Simulation summary

Ti₂Nb₃Fe (space group R-3m) by MS1 => volume of the conventional unit cell (hexagonal axes, Z = 3) 304.6 Å³
Cs2WO4 (space group Fddd) by r2SCAN+rVV10 => unit cell volume (56 atoms) 1360 Å³
Hf2IClBr4 (space group Pm) by HSE06+D3(BJ) => conventional cell volume 240.9 Å³, number of atoms in the cell 8, volume per atom 30.11 Å³
H₂ScBr₅ (space group P1) by HSE06+D3(BJ) => unit cell volume 199.2 Å³, number of atoms in the cell 8